Calculations on the Zr5Si3/Si(110) interface, with Hf segregated at the interface with r2SCAN with HSE06 band edges (remark: this method failed its lab check) yield a Schottky barrier height for electrons of 0.30 eV and a Schottky barrier height for holes of 0.82 eV.

With LDA, we obtain for tetragonal V8Pd intermetallic (space group I4/mmm, no. 139) (at 4.5 GPa) a V/N of 12.5 Å3/atom.

Calculations on hexagonal strontium silver gold phosphide Sr2AgAuP2 (space group P-6m2, no. 187) with r²SCAN yield a per-atom electron population of the occupied Ag(4d) states of 9.8, a mean energy of the filled silver 4d states measured from the Fermi level of -5.73 eV, a per-atom electron population of the occupied Au(5d) states of 9.7, a mean energy of the filled gold 5d states measured from the Fermi level of -5.53 eV, a per-atom electron population of the occupied P(3p) states of 4.6 and a mean energy of the filled phosphorus 3p states measured from the Fermi level of -3.24 eV.

Calculations on Ga3AlO6 (space group R-3) with r2SCAN+D3(BJ)-ATM yield a heat of formation of -2.37 eV per atom.

With r²SCAN, we obtain for orthorhombic NiSn2 intermetallic (space group Pnnm, no. 58) a lowest optical-branch frequency at the BZ center (negative for an imaginary mode) of 60.80 cm-1.

With HSE06 + SOC, we obtain for electrons in In3GaO6 (space group Cmc21) a maximum power factor divided by relaxation time at 300 K of 1.9 ×10¹⁰ W/(m K² s), a maximum power factor divided by relaxation time at 600 K of 5.3 ×10¹⁰ W/(m K² s) and a maximum power factor divided by relaxation time at 900 K of 9.5 ×10¹⁰ W/(m K² s).

With r²SCAN, we obtain for monoclinic La5Al2Sn5 intermetallic (space group C2/m, no. 12) a V/N of 29.8 Å3/atom.

With r2SCAN+rVV10, we obtain for trigonal gallium hafnium chloride Ga2HfCl6 (space group P-31m, no. 162) a hull distance of 78 meV per atom, a cohesive energy per atom of 3.84 eV per atom, a crystallographic density Dx of 3.39 g/cm^3 and an E_form (SOC) of -1.543 eV per atom.

Calculations on orthorhombic calcium indium silicide Ca4InSi3 (space group Pmm2, no. 25) with r²SCAN yield a per-atom electron population of the occupied In(5s) states of 1.4, a mean energy of the filled indium 5s states measured from the Fermi level of -5.64 eV, a per-atom electron population of the occupied In(5p) states of 2.9, a mean energy of the filled indium 5p states measured from the Fermi level of -1.99 eV, a per-atom electron population of the occupied Si(3p) states of 3.7 and a mean energy of the filled silicon 3p states measured from the Fermi level of -2.41 eV.

Calculations on Ta3AlB8 (space group P6/mmm) with r²SCAN yield a B0 of 265 GPa.

Calculations on monoclinic Co3Ni4Pt2 intermetallic (space group C2/m, no. 12) with r²SCAN yield a logarithmic volume derivative of the magnetic moment of 0.51 and a bulk modulus (K) of 219 GPa.

Experiment gives SiC (cubic, F-43m) a smallest direct gap of 6.0 eV (300 K). With HSE06, we obtain for 4H-SiC (space group P6_3mc, no. 186) a calculated minimum direct band gap of 4.407 eV.

With r²SCAN, we obtain for tetragonal samarium indium germanide Sm2InGe2 (space group P4/mbm, no. 127) a Ge NQCC (absolute value) of 53.2 MHz and a highest zero-field quadrupole resonance frequency of the Ge nuclei of 8.86 MHz.

With r²SCAN, we obtain for tetragonal HfGeSe (space group P4/nmm, no. 129) a λ of 0.11, a Σλ_ν/λ for the three lowest phonon branches (ν = 1–3) of 15 %, a Tc of 0.00 K, a superconducting critical temperature Tc (anisotropic calculation) of 0.00 K, a phonon-enhanced Sommerfeld coefficient of 0.80 mJ/(K² mol of formula units) and a DOS at EF summed over both spin channels of 0.10 per eV per atom.

With derived from HSE06, and from the study of self-trapping (r2SCAN, with the carrier's self-interaction removed), with any spin-orbit correction, we obtain for orthorhombic BaMoSiO6 (space group Fddd, no. 70) a calculated band gap (including any spin-orbit correction) minus the self-trapped electron level depth of 2.39 eV.

With r²SCAN, we obtain for tetragonal zinc gallium arsenide ZnGa3As4 (space group I-42m, no. 121) a bare intraband plasma frequency ħω_p of 3.73 eV, an energy of the lowest plasmon mode of 15.92 eV, a solar absorptance of an opaque sample of 66 %, a visible light transmission (VLT) through a 10 nm film of 75 %, an energy width ΔE of the hyperbolic window of 0.00 eV and an average interband contribution to Im(ε) in the 800–2500 nm range of 5.6.

With r²SCAN, we obtain for FePd2Au3 (space group P-1) a B0 of 164 GPa.

Calculations on holes in monoclinic SnH5C2PO3 (space group Cc, no. 9) with HSE06 + SOC yield a Seebeck coefficient (1e+18 cm⁻³ doping, 300 K) of 748 μV K⁻¹, a Seebeck coefficient (1e+19 cm⁻³ doping, 300 K) of 550 μV K⁻¹, a Seebeck coefficient (1e+20 cm⁻³ doping, 300 K) of 352 μV K⁻¹ and a Seebeck coefficient (1e+21 cm⁻³ doping, 300 K) of 160 μV K⁻¹.

With r²SCAN, we obtain for monoclinic CsRaSiO3(OH) (space group P2_1, no. 4) a hull distance of 47 meV per atom, a cohesive energy per atom of 5.05 eV per atom, a crystallographic density Dx of 5.43 g/cm^3 and an E_form (SOC) of -2.491 eV per atom.

Calculations on P-4m2 InGaSb2(100) [zincblende (110)] on F-43m AlAs(110) with r2SCAN+rVV10 yield an interfacial work of separation of 0.760 J m⁻², a minimum interfacial distance of 2.39 Å and an interfacial dipole energy of -0.409 eV.

With MACE-MPA-0 (machine-learned potential), we obtain for monoclinic Fe2Au6Cu intermetallic (space group C2/m, no. 12) a V/N of 16.2 Å3/atom.

With r2SCAN+rVV10, we obtain for tetragonal barium aluminum antimonide Ba4AlSb4 (space group P4_2/nmc, no. 137) a mean energy of the filled antimony 5p states measured from the Fermi level of -1.08 eV.

Calculations on BaPr2MnS5 (space group I4/mcm) with HSE06 (remark: 4f levels left out) yield a calculated VBM–CBM gap of 2.11 eV.

Calculations on LaHf2Sn (space group Cmcm) with r²SCAN yield an average Bader volume of La of 27.1 Å³, an average Bader volume of Hf of 21.2 Å³ and an average Bader volume of Sn of 38.8 Å³.